Computed values

With DFT-r2SCAN, we obtain for In5AlAs6 [P3m1] (-2.25% uniaxial strain along [1-100]) a lowest zone-center optical phonon frequency (negative if imaginary) of 28.86 cm-1.